Calculated properties

With r2SCAN+SOC, we obtain for AgAsS2 [R-3] a Seebeck coefficient S$_{a}$ of the undoped material at 900 K of 291 uV/K and a Seebeck coefficient S$_{c}$ of the undoped material at 900 K of -531 uV/K.
With r2SCAN+SOC, we obtain for sulvanite-type copper tantalum telluride (remark: The undoped crystal's own electrons and holes change the coefficient by 10 μV/K or more up to 10¹⁸ per cm³ at 900 K, and the second set's often at heavier doping and lower temperature too. Those values hang on the gap, and on giving electrons and holes the same relaxation time. r2SCAN usually makes a gap too narrow. HSE06 gives these bands a gap of 1.58 eV) a Seebeck coefficient S of the undoped material at 600 K of 398 uV/K and a Seebeck coefficient S of the undoped material at 900 K of 258 uV/K.
Calculations on Ba$_{2}$SnSbP [P2$_{1}$/m, no. 11] with HSE06+SOC yield a Seebeck coefficient S of the undoped material at 300 K of -230 uV/K, a Seebeck coefficient S of the undoped material at 600 K of -143 uV/K and a Seebeck coefficient S of the undoped material at 900 K of -120 uV/K.
Calculations on BeZnSi$_{2}$P$_{4}$ [I$\bar{4}$, no. 82] with r2SCAN+SOC yield a Seebeck coefficient S$_{a}$ of the undoped material at 900 K of -79 uV/K and a Seebeck coefficient S$_{c}$ of the undoped material at 900 K of -106 uV/K.